{"formula": "rhombohedral MoCaF6", "sg": "R-3m", "case": "in the SrMoF6 lattice", "xc": "DFT-r2SCAN", "magnetic moment [μB per atom]": 0.25}
{"formula": "monoclinic Rb4Br3F", "sg": "P2/c", "xc": "r2SCAN+rVV10", "distance to the next valence band [eV]": 0.02}